Computed values

1. Fe2GeO5 (space group Imm2, No. 44), temperature: 300: Boltzmann equation in r2SCAN+U (remark: without scattering by spins) average lattice thermal conductivity at 300 K from the Boltzmann transport equation with r2SCAN+U 17.35 W/m-K, lattice thermal conductivity along the least conductive direction at 300 K (r2SCAN+U) 10.55 W/m-K, ratio of the largest to the smallest principal lattice thermal conductivity at 300 K in r2SCAN with a Hubbard U correction 2.9